r2SCAN predicts that In7GaSn4 (C2/m, No. 12) has an Im ε_inter at ħω = 0.5 eV of 184, an Im ε_inter at ħω = 0.75 eV of 112, an Im ε_inter at ħω = 1 eV of 70, an Im ε_inter at ħω = 1.25 eV of 48, an Im ε_inter at ħω = 1.5 eV of 34 and an Im ε_inter at ħω = 2 eV of 21.
r²SCAN+rVV10 gives Y4ZnTe3 (Cmmm, No. 65) an Im ε_inter at ħω = 3 eV of 7.3 and an Im ε_inter at ħω = 5 eV of 8.9.
r2SCAN gives RhIn5 (Pmma, No. 51) an Im ε_inter at ħω = 0.5 eV of 61, an Im ε_inter at ħω = 0.75 eV of 56, an Im ε_inter at ħω = 1 eV of 49, an Im ε_inter at ħω = 1.25 eV of 51, an Im ε_inter at ħω = 1.5 eV of 50 and an Im ε_inter at ħω = 2 eV of 29.
r2SCAN gives La2Pt2Ga (C2/c) an Im ε_inter at ħω = 3 eV of 10 and an Im ε_inter at ħω = 5 eV of 9.7.
r2SCAN gives Sc2ZnGa3 (P3m1, No. 156) an Im ε_inter at ħω = 3 eV of 18 and an Im ε_inter at ħω = 5 eV of 10.
r2SCAN predicts that La5Mg (P-62m, No. 189) has an Im ε_inter at ħω = 3 eV of 8.2 and an Im ε_inter at ħω = 5 eV of 3.1.
r2SCAN gives Ba4Pt3Ge (Pmm2) an Im ε_inter at ħω = 3 eV of 12 and an Im ε_inter at ħω = 5 eV of 5.5.
r2SCAN gives IrPtB (P21/m, No. 11) an Im ε_inter at ħω = 3 eV of 11 and an Im ε_inter at ħω = 5 eV of 8.4.
r2SCAN gives SrPdPt2 (R-3m) an Im ε_inter at ħω = 0.5 eV of 67, an Im ε_inter at ħω = 0.75 eV of 37, an Im ε_inter at ħω = 1 eV of 43, an Im ε_inter at ħω = 1.25 eV of 26, an Im ε_inter at ħω = 1.5 eV of 26 and an Im ε_inter at ħω = 2 eV of 23.
r2SCAN predicts that YHfRu2 (P4/mmm, No. 123) has an Im ε_inter at ħω = 3 eV of 12 and an Im ε_inter at ħω = 5 eV of 11.
r2SCAN gives MgZn4Al (F-43m, No. 216) an Im ε_inter at ħω = 3 eV of 7.7 and an Im ε_inter at ħω = 5 eV of 1.5.
r2SCAN predicts that Ti3CNS (P-3m1) has an Im ε_inter at ħω = 0.5 eV of 79, an Im ε_inter at ħω = 0.75 eV of 55, an Im ε_inter at ħω = 1 eV of 47, an Im ε_inter at ħω = 1.25 eV of 43, an Im ε_inter at ħω = 1.5 eV of 32 and an Im ε_inter at ħω = 2 eV of 12.
r2SCAN predicts that Th3Si2 (P4/mbm) has an Im ε_inter at ħω = 0.5 eV of 78, an Im ε_inter at ħω = 0.75 eV of 60, an Im ε_inter at ħω = 1 eV of 43, an Im ε_inter at ħω = 1.25 eV of 47, an Im ε_inter at ħω = 1.5 eV of 40 and an Im ε_inter at ħω = 2 eV of 25.
r2SCAN gives SrMg2Au2Ge2 (R-3m) an Im ε_inter at ħω = 3 eV of 9.9 and an Im ε_inter at ħω = 5 eV of 7.8.
r2SCAN gives TiCr2B4 (Immm, No. 71) an Im ε_inter at ħω = 3 eV of 15 and an Im ε_inter at ħω = 5 eV of 11.
r2SCAN predicts that ScNi2 (Fd-3m) has an Im ε_inter at ħω = 0.5 eV of 99, an Im ε_inter at ħω = 0.75 eV of 74, an Im ε_inter at ħω = 1 eV of 36, an Im ε_inter at ħω = 1.25 eV of 37, an Im ε_inter at ħω = 1.5 eV of 50 and an Im ε_inter at ħω = 2 eV of 18.